Calculated properties

## Ir2Pt (space group I4/mmm)
PET-MAD-S 1.6 (machine-learned potential) results
unit cell volume: 87.53 Å³
number of formula units Z: 2